r2SCAN shifted to the HSE06 gap gives monoclinic B<sub>2</sub>CaO<sub>13</sub>S<sub>3</sub> (P2<sub>1</sub>/m, no. 11) a refractive index n (λ → ∞) of 1.61, an electronic part of the relative permittivity (ε<sub>el</sub>) of 2.60, an index of refraction at 589 nm of 1.62, a long-wavelength birefringence of 0.010, a birefringence (λ = 589 nm) of 0.010 and a reciprocal dispersive power of 89.
r2SCAN shifted to the HSE06 gap predicts that tetragonal CeO<sub>10</sub>Pu<sub>4</sub> (I4/mmm, no. 139) has a refractive index n (λ → ∞) of 2.33, an electronic part of the relative permittivity (ε<sub>el</sub>) of 5.45, an index of refraction at 589 nm of 2.45, a long-wavelength birefringence of 0.050, a birefringence (λ = 589 nm) of 0.065 and a reciprocal dispersive power of 12.
r2SCAN+rVV10 shifted to the HSE06 gap predicts that C12H16N6O10 (P-1) has a refractive index n (λ → ∞) of 1.74, an electronic part of the relative permittivity (ε<sub>el</sub>) of 3.03, an index of refraction at 589 nm of 1.77, a long-wavelength birefringence of 0.371, a birefringence (λ = 589 nm) of 0.403 and a reciprocal dispersive power of 30.